Calculated properties

ScAgS2 (P3m1) by GGA-PBEsol -> volume 20 Å³/atom
CaBiO3 (P2_1/c), p-type conduction by HSE06 + spin-orbit coupling -> Seebeck coefficient at 300 K (doping 1e+18 per cm³) 626 μV/K, Seebeck coefficient at 300 K (doping 1e+19 per cm³) 428 μV/K, Seebeck coefficient at 300 K (doping 1e+20 per cm³) 229 μV/K, Seebeck coefficient at 300 K (doping 1e+21 per cm³) 55 μV/K
PdIr3Se8 (C2/m) by r2SCAN+rVV10 -> permittivity at 633 nm (ε1) 0.94, permittivity at 633 nm (ε2) 12
HfZrW4 (F-43m) by AM05 -> energy of formation -0.1 eV/atom
MgCd2O3 (Cc), calculated at 300 K by r²SCAN -> lattice thermal conductivity 8.0 W/(m K), isotopically pure lattice thermal conductivity 8.2 W/(m K), lattice thermal conductivity in 100 nm grains 4.6 W/(m K), lattice thermal diffusivity 3.5 mm²/s, isochoric heat capacity 2.30 MJ/(m³ K), heat capacity weighted anharmonic linewidth percent of frequency 1.2
Pb2VO2F5 (P-1), holes by r2SCAN + spin-orbit coupling -> highest power factor over relaxation time (300 K) 8.8 ×10¹⁰ W/(m K² s), highest power factor over relaxation time (600 K) 16 ×10¹⁰ W/(m K² s), highest power factor over relaxation time (900 K) 20 ×10¹⁰ W/(m K² s)
Sc5Al2Te2 (Cmce) by r²SCAN -> magnetisation 0.096 T, spin polarisation at Fermi level 25 %
Ta2NiS5 (Cmcm) by MS2 -> volume 21 Å³/atom
SrBiO2Br (Cmcm), Pb substituting for Bi (Pb_Bi) by HSE06 -> transition level above valence band (+1/0) 0.67 eV, transition level below conduction band (+1/0) 3.58 eV, transition level above valence band (0/-1) 1.07 eV, transition level below conduction band (0/-1) 3.19 eV
Fe2Ge3 (Pcca) by r²SCAN -> bulk over shear modulus 1.47, longitudinal sound speed 5.14 km/s, transverse sound speed 3.07 km/s, mean sound speed 3.40 km/s, Debye temperature 420 K, minimum lattice thermal conductivity 1.1 W/(m K)
Cu3Au2 (I4/mmm), (112) face by r²SCAN -> work function 4.7 eV
ZrSi2O6 (C2/c), Cl substituting for O (Cl_O), Wyckoff site 8f, x = 0.14, y = 0.26, z = 0.21 by r2SCAN with HSE06 band edges (remark: further charges may be stable) -> zero phonon line (hole capture at charge 0) 4.64 eV, relaxation energy (hole capture at charge 0) 1.10 eV, mean phonon energy (hole capture at charge 0) 80 meV, lower bound on the Huang Rhys factor (hole capture at charge 0) 13.8, classical barrier to nonradiative capture (hole capture at charge 0) 2.83 eV, emission peak if radiative (hole capture at charge 0) 3.53 eV
ScPtAl4 (Cmcm) by r²SCAN -> electrons per atom (filled shells, Sc 3d) 1.9, band centre from the Fermi level (filled shells, Sc 3d) -1.99 eV, electrons per atom (filled shells, Pt 5d) 9.0, band centre from the Fermi level (filled shells, Pt 5d) -4.87 eV, electrons per atom (filled shells, Al 3p) 2.2, band centre from the Fermi level (filled shells, Al 3p) -3.81 eV
RbIF (I4/mmm) by HSE06 -> lowest optical phonon at the zone centre (negative if imaginary) 41.17 cm⁻¹
Zr2Cu3 (P4/nmm) by r²SCAN -> absorption of a small sphere in water (400 to 700 nm) 14 μm²/μm³, absorption of a small sphere in water (700 to 1350 nm) 4.5 μm²/μm³
CrHfSe4 (P2/m) by r2SCAN+rVV10 (remark: metallic, and in good metals electrons carry most of the heat) -> bulk over shear modulus 1.98, longitudinal sound speed 3.19 km/s, transverse sound speed 1.75 km/s, mean sound speed 1.95 km/s, Debye temperature 205 K, minimum lattice thermal conductivity 0.47 W/(m K)
Ba6Au2O (P2_1/c) by HSE06 -> computed band gap 0.0 eV
Zr5Zn (Cmmm) by r²SCAN -> energy of formation 0.0 eV/atom
body-centered cubic K by LDA -> bulk modulus 5 GPa; vs experimental value: bulk modulus 3.33 GPa (cubic, 298 K)
Li2CuBr3 (Imm2) by r²SCAN -> volume 24 Å³/atom
NaAg2TcBr8 (P2/m) by r2SCAN+rVV10 -> states at the Fermi level per eV per atom of its element (Ag 4d) 0.44, states at the Fermi level per eV per atom of its element (Tc 4d) 0.089, states at the Fermi level per eV per atom of its element (Br 4p) 0.26
K3Sr3AlP4 (P63mc) by r2SCAN+rVV10 -> electron density of states mass 0.36 m_e, effective density of conduction states at 300 K 5.5e+18 per cm³, distance to the next conduction band 0.75 eV, hole mass 0.95 m_e, hole density of states mass 1.5 m_e, effective density of valence states at 300 K 4.7e+19 per cm³
R-3m Ba3P2O8(0001) on P42/mnm TiO2(101) by r2SCAN+rVV10 with HSE06 band edges -> valence offset (film less substrate) 2.08 eV, conduction offset (film less substrate) 5.77 eV
Na5NpS5 (C2/m) by r²SCAN -> nearest neighbours (Np–S) 2.59 Å, nearest neighbours (Na–S) 2.68 Å
Ag2HgSnS2Se2 (Fmm2) by GGA-PBEsol -> shear modulus (Hill average) 14.24 GPa, Young's modulus (Hill average) 39.45 GPa, Poisson's ratio (Hill average) 0.385, longitudinal speed of sound in a polycrystal 3.518 km/s, transverse speed of sound in a polycrystal 1.522 km/s, elastic Debye temperature 173.8 K
Cu2MgRh4S8 (R-3m) by r2SCAN + spin-orbit coupling (remark: The undoped crystal's own electrons and holes change the coefficient by 10 μV/K or more up to 10¹⁸ per cm³ at 300 K, up to 10²⁰ at 600 K and up to 10²¹ at 900 K, and the second set's often at heavier doping and lower temperature too. Those values, of which some even have their sign reversed, hang on the gap, and on giving electrons and holes the same relaxation time. r2SCAN usually makes a gap too narrow. HSE06 gives these bands a gap of 0.98 eV) -> undoped Seebeck coefficient (a, 300 K) -213 μV/K, undoped Seebeck coefficient (a, 600 K) -160 μV/K, undoped Seebeck coefficient (a, 900 K) -138 μV/K, undoped Seebeck coefficient (c, 300 K) -554 μV/K, undoped Seebeck coefficient (c, 600 K) -316 μV/K, undoped Seebeck coefficient (c, 900 K) -240 μV/K
Hf4MoIr3 (I4/mmm) by r²SCAN -> reflectance (450 nm) 53 %, reflectance (550 nm) 52 %, reflectance (633 nm) 51 %, reflectance (650 nm) 51 %
Ti2AlN(0001)/MgSb2O6(101) by r2SCAN+rVV10 -> shortest distance across 1.90 Å, interface dipole -0.23 eV
AuCrS2 (P6_3/mmc) by r²SCAN -> shear modulus 33 GPa, Young's modulus 87 GPa
Ga2PaCl8 (C2/m) by r2SCAN+rVV10 -> sizes of spin moments (with spin-orbit coupling, Pa) 0.85 μB, net spin moment (with spin-orbit coupling) 0.94 μB per formula unit
Ba2Sn6Bi (P-3m1) by r²SCAN (remark: metallic, and in good metals electrons carry most of the heat) -> bulk over shear modulus 3.91, longitudinal sound speed 2.87 km/s, transverse sound speed 1.25 km/s, mean sound speed 1.42 km/s, Debye temperature 132 K, minimum lattice thermal conductivity 0.29 W/(m K)
Na2UI6 (R-3) by HSE06 -> computed band gap 2.6 eV